Computed values

Q: What does vdW-DF-cx give for WRuAl2 [P4/mmm]?
A: The volume of the unit cell (4 atoms) is 58.52 Å³.

Q: What does MEAM (force field) give for L12 TiPd3 [Pm-3m]?
A: The volume of the unit cell is 59.64 Å³, the number of atoms in the cell is 4 and the volume per atom is 14.91 Å³.